At the rigid-ion Morse (force field) level, ordered Ge0.5Si0.5O2 [Pc, #7] (remark: doubtful) shows a cell volume V (12 atoms) of 218.3 Å³ and a volume per atom of 18.19 Å³.

At the HSE level, ZrTi2Co3Cu6 [Fmmm, #69] shows a cell volume V (48 atoms) of 600.7 Å³ and a volume per atom of 12.51 Å³.

At the GGA-PBEsol level, Au [Fm-3m] shows a volume of the unit cell (4 atoms) of 68.09 Å³ and a volume per atom of 17.02 Å³.

According to r2SCAN+D3(BJ), HfSnTe3S [P-1, #2] has a cell volume (12 atoms) of 369.6 Å³.

At the GGA-PBEsol level, Ag3SnP7 [P2_1/m, #11] shows a cell volume V of 428.0 Å³, a number of atoms in the cell of 22 and a volume per atom of 19.45 Å³.

According to r²SCAN, MnNi4Zn5 [P4/mmm, #123] has a unit-cell volume of 121.0 Å³ and a number of formula units Z of 1.

According to r2SCAN+rVV10, Sr2ZrTiO6 [P4/mmm, #123] has a unit-cell volume of 129.8 Å³ and a number of formula units Z of 1.

According to r2SCAN+rVV10, ZnGa2As2 [P3m1] has a unit cell volume of 1698 Å³ and a number of formula units Z of 16.

According to PET-OMat-S (machine-learned potential), MgSiN2 [R-3m] has a unit cell volume (hexagonal axes) of 103.1 Å³ and a number of atoms in the cell of 12.

According to DFT-LDA, wolframite-type scandium orthotantalate has a unit cell volume of 134.9 Å³, a number of formula units Z of 2 and a volume per atom of 11.24 Å³.

At the r²SCAN level, Mg2AlGa3Ge2N8 [Cm, #8] shows a unit cell volume (32 atoms) of 369.1 Å³.

According to r2SCAN+rVV10, Mg3Tl4Al2 [C2/m, #12] has a unit-cell volume of 418.7 Å³, a number of atoms in the cell of 18 and a volume per atom of 23.26 Å³.

According to r²SCAN, BaMg2LaFe [P4/mmm, #123] has a volume of the conventional unit cell (Z = 1) of 142.0 Å³.

According to PET-OMat-S (machine-learned potential), Ni5SnAs2 [Immm, #71] has a conventional cell volume of 220.0 Å³, a number of atoms in the cell of 16 and a volume per atom of 13.75 Å³.

According to r2SCAN+rVV10, Rb2BaSnTe4 [P2_12_12_1, #19] has a cell volume V (Z = 4) of 1312 Å³.

At the r²SCAN level, ordered Ta0.5Nb0.5O2 [I4_1md, #109] shows a cell volume V (24 atoms) of 283.4 Å³.

At the r2SCAN+U level, V5W3O20 [P-1, #2] shows a unit cell volume (Z = 2) of 709.0 Å³.

According to MACE-MPA-0 (machine-learned potential), dimagnesium titanate (Mg2TiO4) [Imma, #74] has a unit cell volume (Z = 8) of 620.5 Å³.

According to GGA-PBEsol, DyIr3B2 [P6/mmm] has a unit cell volume (6 atoms) of 79.17 Å³.

According to optB86b-vdW, HgP2 [P6_3mc, #186] has a unit cell volume of 138.1 Å³, a number of formula units Z of 2 and a volume per atom of 23.01 Å³.

At the r²SCAN level, TiV2NbSi8 [Pmm2, #25] shows a volume of the unit cell (Z = 1) of 164.7 Å³ and a volume per atom of 13.73 Å³.

According to rVV10, C2H3AgClN [P2_1/m, #11] has a unit cell volume (Z = 2) of 216.4 Å³.

At the PET-MAD-S 1.6+D3(BJ) (machine-learned potential) level, Hg3Zn3Se4Te2 [Cm, #8] shows a volume of the unit cell of 660.7 Å³ and a number of formula units Z of 2.

According to HSE, Cs2NaSbBr6 [Fm-3m, #225] has a conventional cell volume (40 atoms) of 1497 Å³.

According to r²SCAN, Ba2LiAgCu2As4 [P-4m2, #115] has a unit cell volume of 211.6 Å³ and a number of atoms in the cell of 10.

At the GGA-PBE level, TiZr2Si [R-3m, #166] (remark: not the ground state) shows a conventional cell volume (hexagonal axes, 12 atoms) of 224.3 Å³.

At the r²SCAN level, Cs3Pt2Ge2Br [Cmcm, #63] shows a volume of the conventional unit cell of 1197 Å³ and a number of atoms in the cell of 32.

At the EAM (force field) level, Ti4Pd3Pt [Fmm2] shows a cell volume V of 527.8 Å³, a number of formula units Z of 4 and a volume per atom of 16.49 Å³.

At the r²SCAN level, NbCoPb [F-43m, #216] shows a unit-cell volume (12 atoms) of 217.9 Å³.

At the HSE level, Au2InAl3 [P-4m2, #115] shows a unit cell volume of 116.8 Å³ and a number of formula units Z of 1.

At the PBE+U level, Ag2Ni3VO8 [Cc, #9] shows a unit-cell volume of 622.7 Å³, a number of formula units Z of 4 and a volume per atom of 11.12 Å³.

At the r2SCAN+rVV10 level, Cu2GaAlTe4 [I-4, #82] shows a unit cell volume of 432.3 Å³ and a number of atoms in the cell of 16.